First-principles data

Hf₂Nb₂CN₂ in #44 was studied in PET-OMAD-S (machine-learned potential), where its unit-cell volume equals 175.8 Å³ and its number of atoms in the cell equals 14. bcc Pt was studied in GFN1-xTB (tight binding), where its cell volume V equals 34.32 Å³ and its number of atoms in the cell equals 2. Sr5Bi2O2 in P4/mmm was studied in optB86b-vdW, where its unit cell volume (Z = 1) equals 258.0 Å³. Ca₂SnN₂ in #12 was studied in HSE, where its unit cell volume equals 331.9 Å³, its number of atoms in the cell equals 20 and its volume per atom equals 16.59 Å³. KGaTe₂ in #140 was studied in PET-MAD-S 1.6 (machine-learned potential), where its unit cell volume equals 516.6 Å³ and its number of atoms in the cell equals 16. Within PET-OMat-S (machine-learned potential), Si₂CGe in #115 is found to have a conventional cell volume of 61.41 Å³, a number of formula units Z of 1 and a volume per atom of 15.35 Å³. Zr₂NbO₂N₃ in #63 was studied in r²SCAN, where its conventional cell volume equals 439.7 Å³, its number of atoms in the cell equals 32 and its volume per atom equals 13.74 Å³. r-BN was studied in LDA, where its volume of the conventional unit cell (hexagonal axes) equals 51.59 Å³ and its number of formula units Z equals 3. RuCo₂CuAl₄ in #139 was studied in r²SCAN, where its unit cell volume equals 194.7 Å³ and its number of formula units Z equals 2. Within r²SCAN, CaCo₂Si₃ in #139 is found to have a volume of the unit cell (Z = 4) of 359.5 Å³ and a volume per atom of 14.98 Å³. Within r2SCAN+D3(BJ), C₁₀H₇Br₂NO₃S in #2 is found to have a unit cell volume of 597.3 Å³, a number of atoms in the cell of 48 and a volume per atom of 12.44 Å³. Cs₂TiTeS₂ in #63 was studied in r2SCAN+rVV10, where its unit cell volume equals 798.5 Å³ and its number of formula units Z equals 4. Within SevenNet-l3i5 (machine-learned potential), KVSe₂ in #15 is found to have a cell volume V of 480.4 Å³ and a number of atoms in the cell of 16. YSc2N3 in P21/m was studied in PET-OMat-S (machine-learned potential), where its unit-cell volume (12 atoms) equals 151.3 Å³ and its volume per atom equals 12.61 Å³. alpha-quartz-type BeF₂ was studied in GGA-PBEsol, where its unit cell volume equals 102.1 Å³ and its number of formula units Z equals 3. Within r2SCAN+D4, KRbLi₂Te₂ in #99 is found to have a unit cell volume (6 atoms) of 186.3 Å³.